Calculated properties

[OFR2] NiAs-type AuSn: unit cell volume (Z = 2) = 90.16 Å³